Simulation summary

PbAg₂SrS₄ [No. 121]; HSE06; lowest ω_opt(Γ) (< 0 if imaginary): 53.55 cm^-1
InSe (indium(II) selenide) [No. 12], -4.5% strain along [001], no Poisson relaxation; HSE06+D3; lowest ω_opt(Γ) (< 0 if imaginary): 64.55 cm^-1
Ga4SnAs2Se [I-42m]; PBEsol; lowest ω_opt(Γ) (< 0 if imaginary): 60.47 cm^-1
CuTlSe2 [I-42d], on the lattice of CuInSe2; LDA; lowest ω_opt(Γ) (< 0 if imaginary): 34.43 cm^-1
InNiTi [No. 194]; PBEsol; lowest ω_opt(Γ) (< 0 if imaginary): 68.50 cm^-1; phonon resistivity ρph perpendicular to c at T = 300 K: 85.69 μΩ cm; phonon-limited resistivity along the c axis at 300 K: 24.50 μΩ cm; e-ph coupling constant: 0.793; electronic mean free path ℓ at 300 K: 2.801 nm
Zr3Ir [Pm-3n]; PBEsol; lowest ω_opt(Γ) (< 0 if imaginary): 94.57 cm^-1
MgHg4STe4 [I-4m2], +1.5% biaxial strain in the (001) plane, other dimensions held; PBEsol; lowest ω_opt(Γ) (< 0 if imaginary): 16.57 cm^-1
Rh [P63/mmc]; PET-MAD-S 1.6 (machine-learned potential); lowest ω_opt(Γ) (< 0 if imaginary): 87.92 cm^-1
Al₃GaBAs₅ [No. 160]; PET-OMat-S (machine-learned potential); lowest ω_opt(Γ) (< 0 if imaginary): 47.26 cm^-1
Sn₂AuAg₂ [No. 156], at p = 3 GPa; r²SCAN (remark: doubtful: the cells may differ in a second way, such as a distortion that only some of them made, so their differences needn't come from the stated change); lowest ω_opt(Γ) (< 0 if imaginary): 36.53 cm^-1
Y10PN [P2/m], +2% biaxial strain in the (001) plane; PBEsol; lowest ω_opt(Γ) (< 0 if imaginary): 34.80 cm^-1
RuTa₅ [No. 65], uniaxial [100] strain of +4.5%; PBEsol; lowest ω_opt(Γ) (< 0 if imaginary): 102.9 cm^-1
ordered Si₁.₅Ge₀.₅C₃ [No. 8]; r²SCAN; lowest ω_opt(Γ) (< 0 if imaginary): 171.6 cm^-1
V (vanadium metal) [No. 191]; LDA; lowest ω_opt(Γ) (< 0 if imaginary): -229.9 cm^-1
Sn₂InNi₃ [No. 191]; r²SCAN; lowest ω_opt(Γ) (< 0 if imaginary): 86.18 cm^-1
Pb2SnNbO6 [R3m]; r²SCAN; lowest ω_opt(Γ) (< 0 if imaginary): -61.77 cm^-1
Y2CuZnAs2O2 [P-4m2], +2.4% biaxial strain in the (110) plane; MACE-MPA-0 (machine-learned potential); lowest ω_opt(Γ) (< 0 if imaginary): 49.23 cm^-1
Li₂KCs₃P₂ [No. 6]; r²SCAN; lowest ω_opt(Γ) (< 0 if imaginary): 38.02 cm^-1; mean electronic dielectric constant ε∞: 5.471; n∞ (orientational average): 2.339
NiRh₃Mo₂ [No. 187]; PBEsol; lowest ω_opt(Γ) (< 0 if imaginary): 70.45 cm^-1
Tl₄LiBr₃I₂ [No. 12]; PBEsol; lowest ω_opt(Γ) (< 0 if imaginary): -100.8 cm^-1; mean electronic dielectric constant ε∞: 5.403; n∞ (orientational average): 2.324
CaS₂ (calcium disulphide) [No. 15]; LDA; lowest ω_opt(Γ) (< 0 if imaginary): 103.2 cm^-1
Al₂In₃N₂P₃ [No. 160], uniaxial [1-100] strain of -1.2%; r²SCAN; lowest ω_opt(Γ) (< 0 if imaginary): 42.57 cm^-1
LaAsO₃ [No. 160]; PBEsol; lowest ω_opt(Γ) (< 0 if imaginary): 105.3 cm^-1; average κL at 300 K: 2.398 W/m·K; phonon thermal conductivity κph in the plane normal to c at 300 K: 2.649 W/m·K; c-axis phonon thermal conductivity κph at T = 300 K: 1.897 W/m·K; average lattice thermal conductivity of the isotopically pure crystal at 300 K: 2.399 W/m·K; mean electronic dielectric constant ε∞: 3.461
Al₃IrCo₂ [No. 123]; MACE-MPA-0 (machine-learned potential); lowest ω_opt(Γ) (< 0 if imaginary): 112.5 cm^-1